DFT results

Compound & Space group & Functional & Unit cell volume (hexagonal axes) [Å³] & Number of atoms in the cell \\
\hline
Ga$_{4}$AlN$_{2}$P$_{3}$ & R3m & GGA-PBEsol & 493.5 & 30 \\